First-principles data

[BEEF-vdW] orthorhombic Cd3Ni6V2Ta [Cmmm]: unit cell volume = 343.9 Å³, number of atoms in the cell = 24, volume per atom = 14.33 Å³
[r2SCAN+rVV10] tetragonal Zr6CsTe2 [I4/mmm]: conventional cell volume = 473.9 Å³, number of atoms in the cell = 18, volume per atom = 26.33 Å³
[PBE+D3(BJ)] monoclinic ScBi2SbSe2Te4 [Pm]: cell volume V (Z = 1) = 302.3 Å³
[r2SCAN+U+rVV10] orthorhombic AlNi2NaO6 [Pmm2]: unit cell volume (40 atoms) = 443.6 Å³, volume per atom = 11.09 Å³